compound	space group	functional	result
ScHfSi	Pnma	PBE	cell volume V (Z = 4) 239.5 Å³
TiRhNiCu	Pmmm, orthorhombic	LDA	cell volume V (Z = 1) 48.36 Å³
Au2Ag2In	C2/m, monoclinic	r²SCAN+SOC	cell volume V (10 atoms) 180.3 Å³
HoSe2	P4/nmm	r²SCAN	cell volume V 135.0 Å³; number of formula units Z 2
KH2N	Cm, monoclinic	PET-OMAD-S (machine-learned potential)	cell volume V (8 atoms) 106.2 Å³
C15 ScAl2	Fd-3m, cubic	PBEsol	cell volume V 426.9 Å³; number of formula units Z 8
cubic perovskite BaTiO3	-	rigid-ion Morse (force field)	cell volume V (Z = 1) 64.12 Å³
CsCl-type ZrPd	-	r²SCAN	cell volume V (2 atoms) 37.20 Å³; volume per atom 18.60 Å³
BaSrLaTaO6	Cm, monoclinic	PBEsol	cell volume V (20 atoms) 307.5 Å³; volume per atom 15.38 Å³
ordered Si0.5Ge0.5	Ama2, orthorhombic	Tersoff (force field)	cell volume V (16 atoms) 340.4 Å³
TeO3	P6322	SG4	cell volume V 88.65 Å³; number of atoms in the cell 8; volume per atom 11.08 Å³
Ta5Cu4Ge4	I4/m, tetragonal	PET-OMat-S (machine-learned potential)	cell volume V 392.3 Å³; number of atoms in the cell 26
HgBeO2	I-42d, tetragonal	r²SCAN+rVV10	cell volume V (Z = 4) 171.0 Å³; volume per atom 10.69 Å³
Ba2PbUO6	Fm-3m, cubic	PBEsol	cell volume V (Z = 4) 707.0 Å³
Ti2VO6	Pnnm, orthorhombic	r²SCAN	cell volume V 194.0 Å³; number of formula units Z 2
Ba2SrAg3In9	Fmm2, orthorhombic	PET-MAD-S 1.6 (machine-learned potential)	cell volume V (Z = 4) 1667 Å³
EuSn3	Pm-3m, cubic	PBE	cell volume V 109.2 Å³; number of atoms in the cell 4
NbAs	I41md, tetragonal	MACE-MPA-0 (machine-learned potential)	cell volume V 139.6 Å³; number of formula units Z 4
SnIn4Te7	P-3m1	LDA	cell volume V (Z = 1) 346.7 Å³
Cs2PdSb2	Cmcm, orthorhombic	r²SCAN	cell volume V (Z = 4) 800.8 Å³; volume per atom 40.04 Å³
Li2HgI4	I-4, tetragonal	PET-OMat-S+D3(BJ) (machine-learned potential)	cell volume V 486.0 Å³; number of formula units Z 2
GaAl2BN4	I-42m, tetragonal	revTPSS	cell volume V 150.9 Å³; number of atoms in the cell 16; volume per atom 9.428 Å³
TaNS	R-3m, rhombohedral	HSE06	cell volume V (hexagonal axes) 310.1 Å³; number of atoms in the cell 18
AuTaSbS5	C2/m, monoclinic	r²SCAN+rVV10	cell volume V 698.6 Å³; number of atoms in the cell 32